compound & symmetry & method & result \\
\hline
AlBiS & C2/m & hybrid DFT (HSE06) & calculated Eg (with SOC) 0.00 eV \\
IrLa & R-3m & DFT (PBEsol) & frequency of the lowest Γ-point optical mode (negative values denote imaginary frequencies) 59.96 cm-1 \\